Compound; Symmetry; System; Theory; Remark; Result
Zr2CoZn; P4/mmm; on the lattice of Ti2CoZn; r2SCAN+rVV10; -; "electronic density of states near the Fermi level (within about 0.2 eV) 0.682 states/eV per atom; Fermi velocity averaged over the Fermi surface 3.565 10⁵ m/s"
BaMnRhP2; I-4m2; -; SOGGA; -; electronic density of states near the Fermi level (within about 0.2 eV) 0.505 states/eV per atom
Rh; P63/mmc; +2% biaxial strain in the (0001) plane; vdW-DF2; -; "electronic density of states near the Fermi level (within about 0.2 eV) 1.988 states/eV per atom; Fermi velocity averaged over the Fermi surface 3.218 10⁵ m/s; energy difference ΔE with respect to the unstrained lattice 13.07 meV per atom; average in-plane stress (tensile positive) 6.612 GPa"
Ba3Ag2P4; C2/m; -; DFT (r2SCAN); doubtful; electronic density of states near the Fermi level (within about 0.2 eV) 0.301 states/eV per atom
Ti3Ir2NiAl3; P-62m; +4.5% biaxial strain in the (0001) plane; optB88-vdW; -; "electronic density of states near the Fermi level (within about 0.2 eV) 0.627 states/eV per atom; energy difference ΔE with respect to the unstrained lattice 53.37 meV per atom; average in-plane stress (tensile positive) 11.42 GPa"
Si2TiS3Se3; P3m1; -; HSE06+D3(BJ); -; electronic density of states near the Fermi level (within about 0.2 eV) 0.043 states/eV per atom
TaNi2Al5; I4/mmm; (100) surface, 9.8 Å thick film; DFT-PBEsol; -; electronic density of states near the Fermi level (within about 0.2 eV) 0.370 states/eV per atom
Fe2Co2Ge; -; thin (0001)-oriented layer, ≈12-Å-thick layer with the outermost Fe substituted by Ni, indices in the ordered crystal's lattice basis; PBEsol+SOC; -; "electronic density of states near the Fermi level (within about 0.2 eV) 0.937 states/eV per atom; maximum site-projected spin moment 2.388 μB; magnitude of the largest atomic orbital magnetic moment 0.066 μB"
Mg3PdIn; -; thin (001)-oriented layer, thickness: approx. 9 Å, indexing: ordered cell; DFT (r2SCAN); doubtful; electronic density of states near the Fermi level (within about 0.2 eV) 0.542 states/eV per atom
C15 NbCr2; Fd-3m; +1.6% uniaxial strain along [001]; AM05; -; "electronic density of states near the Fermi level (within about 0.2 eV) 1.161 states/eV per atom; energy difference ΔE with respect to the unstrained lattice 1.848 meV per atom; longitudinal stress in uniaxial tension (+) or compression (−) 2.860 GPa"
LuRu3B; Pm-3m; on the lattice of HfRu3B; hybrid DFT (HSE06); -; electronic density of states near the Fermi level (within about 0.2 eV) 0.716 states/eV per atom
NbAgCo3Ni; R3m; +1.5% biaxial strain parallel to (0001); vdW-DF-cx; -; "electronic density of states near the Fermi level (within about 0.2 eV) 1.124 states/eV per atom; spin polarization ratio near the Fermi energy -47.87 %; maximum site-projected spin moment 1.016 μB"
MnRuAs4; P2/m; -; DFT-PBEsol; -; "electronic density of states near the Fermi level (within about 0.2 eV) 0.309 states/eV per atom; spin polarization ratio near the Fermi energy -93.42 %; isotropic shear modulus μ (Hill approximation) 105.8 GPa; VRH Young's modulus 258.4 GPa; maximum site-projected spin moment 1.079 μB; ν_H 0.221"
manganese; P63/mmc; (0001) surface, 9.9 Å thick film; WC; -; electronic density of states near the Fermi level (within about 0.2 eV) 1.141 states/eV per atom
Y2Ru2Zn; Immm; -; r2SCAN-L; -; electronic density of states near the Fermi level (within about 0.2 eV) 0.858 states/eV per atom
V3Al; P4/mmm; -; AM05; -; "electronic density of states near the Fermi level (within about 0.2 eV) 0.729 states/eV per atom; Fermi velocity averaged over the Fermi surface 2.839 10⁵ m/s"